DFT results

GW (G0W0 from r2SCAN) gives SrAs2O6 in P-31m a calculated E_g (direct) of 6.86 eV, a quasiparticle weight at the valence band maximum of 0.79, a Z_CBM of 0.84, a calculated band-gap energy (incl. SOC) of 6.56 eV and a calculated smallest direct gap including spin–orbit coupling (SOC) of 6.85 eV. r2SCAN+D4 gives CeB4 in P4/mbm a formation energy from the elements of -0.68 eV per atom. r2SCAN on a learned potential's paths predicts that migration of the calcium vacancy in orthorhombic CaSnO3 (ion charge: 2, path: the easiest that leads in all three directions) has a 3D migration barrier of 3.01 eV. r2SCAN+D4 gives La4S2TeSeH4 in C2/m (+0.75% biaxial strain in the (010) plane) a calculated band gap of 2.36 eV. r2SCAN and r2SCAN+rVV10 gives TeF4 in P212121 an ε_inf of 2.70, a vibrational part of the static dielectric constant of 8.09, a refractive index (RI) of 1.64, a birefringence Δn of 0.126, a reflectance in the transparent region below the gap of 0.059 and an electronic part of the polarisability (α_el) of 6.11 Å³ per formula unit. r2SCAN with HSE06 band edges gives a chromium substitutional on tin (Cr_Sn) in AgSnO(PO4) in C2/c (remark: further charges may be stable) a photoluminescence linewidth at 300 K for recombination of a conduction-band electron with the defect in charge state 0 of 0.63 eV. LDA predicts that a 2D sheet of As2Se3 in P-3m1 (3 layers) has a cleaving energy of 0.21 J/m². HLE17 predicts that CuSnBi in R-3m has a calculated band gap of 0.00 eV. anisotropic Eliashberg theory in r2SCAN predicts that Sc3GeN2 in P63/mmc has an anisotropic Eliashberg T_c (r2SCAN, with any spin-orbit correction) of 2.0 K. r2SCAN predicts that Y2Mg3Au9 in C222 has a plasma frequency of 4.44 eV, a root mean square (RMS) electron velocity on the Fermi surface of 6.18 ×10⁵ m/s, a product of electrical resistivity ρ and carrier mean free path λ of 17.3 ×10⁻¹⁶ Ω m², an ω_p,min of 4.20 eV, a largest intraband plasma frequency of 4.69 eV and a product of resistivity and electron mean free path along the most favourable axis of 15.9 ×10⁻¹⁶ Ω m². PBEsol predicts that Ge2SnPbC2 in Pmm2 (2 + 2 superlattice) (remark: doubtful: the cells may differ in a second way, such as a distortion that only some of them made, so their differences needn't come from the stated change) has a mean atomic volume of 19.5 Å³ per atom. r2SCAN predicts that ZnGa4 in Fmmm has a mean atoms-in-molecules (AIM) basin volume for Zn of 16.1 Å^3 and a mean atoms-in-molecules (AIM) basin volume for Ga of 17.9 Å^3.